Calculated properties

We ran DFT-r2SCAN on β-lithium nitride and found that its calculated min. direct gap is 2.76 eV.

When CoAuSb2 (space group P-3m1) is calculated with DFT-r2SCAN, the modulus of the Co atomic spin moment with SO coupling is 0.62 Bohr magnetons and the total spin moment M_spin with spin–orbit coupling (SOC) is 0.60 μB per formula unit.

We ran r2SCAN+rVV10 on C12H12N2O2 (space group P21/c) and found that its hydrostatic pressure coefficient of the energy gap is -96.9 meV/GPa, its calculated band-gap deformation potential dE_g/d ln V is 1.37 eV, its calculated direct-gap volume deformation potential aV is 1.53 eV and its bulk modulus −V(∂P/∂V) is 14.1 GPa.

We ran r2SCAN and r2SCAN+rVV10 on In3AsSe3 (space group Cm) and found that its optical permittivity ε_opt is 7.97, its ionic dielectric constant ε_ion is 5.29, its refraction index is 2.82, its optical anisotropy Δn is 0.124, its reflectivity below the band gap is 0.227 and its electronic polarisability is 34.1 Å³ per formula unit.

We ran DFT-HSE06 on C14H15N3O (space group P2_1) and found that its calculated energy gap is 4.44 eV.

We ran DFT-HSE06 on InAl2NAs2 (space group Cm) and found that its formation enthalpy is -0.47 eV per atom.

When LuB12H12 (space group C2/c) is calculated with DFT-r2SCAN, the Vzz(Lu) is -13.6 ×10²¹ V/m², the Lu quadrupolar asymmetry parameter ηQ is 0.96, the magnitude of the Lu quadrupole coupling constant is 1150 MHz and the position of the highest-frequency peak in the lutetium NQR spectrum is 222 MHz.

When Na2V3O5(PO4)2 (space group Pccn) is calculated with r2SCAN+U, the Vzz(Na) is 0.80 ×10²¹ V/m², the Na quadrupolar asymmetry parameter ηQ is 0.72, the magnitude of the Na quadrupole coupling constant is 2.01 MHz, the position of the highest-frequency peak in the sodium NQR spectrum is 1.09 MHz, the Vzz(P) is 0.79 ×10²¹ V/m² and the P quadrupolar asymmetry parameter ηQ is 0.71.

We ran r2SCAN+rVV10 on KCeSe4 (space group P4/nbm) and found that its Vzz(K) is -0.69 ×10²¹ V/m², its K quadrupolar asymmetry parameter ηQ is 0.00, its magnitude of the K quadrupole coupling constant is 1.00 MHz, its position of the highest-frequency peak in the potassium NQR spectrum is 0.502 MHz, its Vzz(Se) is 54.1 ×10²¹ V/m² and its Se quadrupolar asymmetry parameter ηQ is 0.08.

We ran DFT-r2SCAN on iridium-193 Mössbauer spectra of Sc4Ir3Pt (space group R-3m) and found that its mean IS (vs. metallic Ir) is 1.33 mm/s.

We ran r2SCAN+U on potassium tetrafluorocobaltate(II) (K2CoF4) (space group C2/m) and found that its vibrational contribution to the free energy at 50 K is 38 meV atom⁻¹, its vibrational contribution to the free energy at 100 K is 35 meV atom⁻¹, its vibrational contribution to the free energy at 200 K is 19 meV atom⁻¹, its vibrational contribution to the free energy at 298 K is -7 meV atom⁻¹, its vibrational contribution to the free energy at 600 K is -130 meV atom⁻¹ and its vibrational contribution to the free energy at 1000 K is -350 meV atom⁻¹.

When ScZrNi4Al2 (space group P-6m2) is calculated with DFT-r2SCAN, the shortest Ni–Al bond length is 2.43 Å, the shortest Zr–Ni bond length is 2.67 Å and the shortest Sc–Ni bond length is 2.70 Å.

We ran DFT-r2SCAN on YNi2Al (space group Pmmn) and found that its number of electrons in occupied 4d states per Y atom is 2.1, its band center ε_4d − EF of occupied Y states is -2.48 eV, its number of electrons in occupied 3d states per Ni atom is 8.9, its band center ε_3d − EF of occupied Ni states is -1.99 eV, its number of electrons in occupied 3p states per Al atom is 2.5 and its band center ε_3p − EF of occupied Al states is -3.00 eV.

We ran r2SCAN shifted to the HSE06 gap+SOC on KRhPbH6 (space group F-43m) and found that its direct optical absorption onset E_onset at 10 μm⁻¹ is 3.54 eV, its direct optical absorption coefficient α at λ = 589 nm is 0.00 per μm and its η_max of an ideal 0.5 μm thick solar cell (direct transitions only) is 4.0 %.

When AgNpTiS4 (space group Imma) is calculated with DFT-r2SCAN, the magnetic moment on the neptunium atom is 3.34 Bohr magnetons and the magnetic moment on the titanium atom is 0.35 Bohr magnetons.

We ran DFT-r2SCAN on HgAl2O(BO3)2 (space group R32) and found that its magnetic moment per atom is 0.00 μ_B/atom.

We ran r2SCAN+rVV10 on the TiH2(112) (I4/mmm)/Gd3Ga5O12(110) (Ia-3d) interface (remark: this method failed a lab check: work of separation) and found that its work of separation W_sep is 2.27 J m-2.

When the interface of PbZrO3 with PbHfO3 on PbZrO3(001) is calculated with a dielectric-dependent hybrid+SOC, the band offset VBM(first layer) − VBM(second layer) is -0.047 eV, the calculated band gap Eg of the first layer is 3.495 eV and the calculated band gap Eg of the second layer is 3.298 eV.

We ran r2SCAN+U+rVV10 on KAgMoCl6 (space group P-31c) and found that its me* (∥ ab) is 1.0 mₑ and its electron effective mass along c is 3.0 mₑ.

When TbMnSi (space group Pnma) is calculated with DFT-r2SCAN, the Vzz(Mn) is 1.73 ×10²¹ V/m², the Mn quadrupolar asymmetry parameter ηQ is 0.97, the magnitude of the Mn quadrupole coupling constant is 13.8 MHz, the position of the highest-frequency peak in the manganese NQR spectrum is 3.67 MHz, the Vzz(Si) is 1.94 ×10²¹ V/m² and the Si quadrupolar asymmetry parameter ηQ is 0.28.

When Y2In2Al (space group P4/mbm) is calculated with DFT-r2SCAN, the number of electrons in occupied 4d states per Y atom is 2.0, the band center ε_4d − EF of occupied Y states is -1.74 eV, the number of electrons in occupied 5s states per In atom is 1.1, the band center ε_5s − EF of occupied In states is -6.04 eV, the number of electrons in occupied 5p states per In atom is 2.3 and the band center ε_5p − EF of occupied In states is -2.45 eV.

We ran DFT (LDA) on Sn2PbSi (space group C2/m) and found that its formation enthalpy is 0.20 eV per atom.

When CuAuAl2Te4 (space group I-4) is calculated with r2SCAN+rVV10, the Vzz(Cu) is 0.80 ×10²¹ V/m², the Cu quadrupolar asymmetry parameter ηQ is 0.00, the magnitude of the Cu quadrupole coupling constant is 4.26 MHz, the position of the highest-frequency peak in the copper NQR spectrum is 2.13 MHz, the Vzz(Te) is -15.4 ×10²¹ V/m² and the Te quadrupolar asymmetry parameter ηQ is 0.79.

When CaCo2Ge2 (space group P4/nmm) is calculated with DFT-r2SCAN, the magnetic moment per atom is 0.00 μ_B/atom.

When TlAgFe2Br8 (space group C2/m) is calculated with r2SCAN+U+rVV10, the me* (DOS) is 13 mₑ, the NC (300 K) is 1.1e+21 per cm³, the gap to the next-higher conduction band in the same spin channel is 0.00 eV, the effective mass of a hole (m*h) is 3.4 mₑ, the DOS effective mass m*_DOS (holes) is 2.5 mₑ and the valence-band effective DOS at room temperature is 1e+20 per cm³.

We ran r2SCAN+rVV10 and r2SCAN on Zn2TeSe (space group Cm) (remark: signs depend on the cell's orientation) and found that its e11 coefficient is 0.00 C m⁻², its e12 coefficient is 0.01 C m⁻², its e13 coefficient is 0.02 C m⁻², its e15 coefficient is 0.00 C m⁻², its e24 coefficient is 0.02 C m⁻² and its e26 coefficient is 0.01 C m⁻².

We ran HSE06+SOC on p-type carriers in lanthanum oxide (La2O3) (space group R-3c) and found that its maximum S²σ/τ at room temperature is 34 ×10¹⁰ W/(m K² s), its maximum S²σ/τ at 600 K is 49 ×10¹⁰ W/(m K² s) and its maximum S²σ/τ at 900 K is 51 ×10¹⁰ W/(m K² s).

When AgMnP2S6 (space group C2) is calculated with DFT-HSE06, the calculated min. direct gap is 0.49 eV.

When the Al self-interstitial in Ba3AlF9 (space group Pnma) is calculated with r2SCAN with HSE06 band edges (remark: further charges may be stable), the charge-state transition level (2−/3−) referenced to the VBM is 7.42 eV and the charge-state transition level (2−/3−) under the CBM is 1.53 eV.

When TlMnZrF7 (space group Cmcm) is calculated with r2SCAN+U, the elastic constant C11 is 152 GPa, the elastic constant C12 is 45.3 GPa, the elastic constant C13 is 34.0 GPa, the elastic constant C22 is 95.1 GPa, the elastic constant C23 is 37.1 GPa and the elastic constant C33 is 163 GPa.

We ran DFT-r2SCAN on Ba3Rh(CN)3 (space group P6_3/m) and found that its average atomic basin volume of barium from Bader analysis is 28.2 Å³, its average atomic basin volume of rhodium from Bader analysis is 29.3 Å³, its average atomic basin volume of carbon from Bader analysis is 11.0 Å³ and its average atomic basin volume of nitrogen from Bader analysis is 20.7 Å³.

We ran DFT-HSE06 on N on O's site in BaSi4O9 (space group P-6c2) (site 6k at 0.4 0.26 0.25) and found that its PL FWHM (300 K, electron capture, initial charge 0) is 0.87 eV.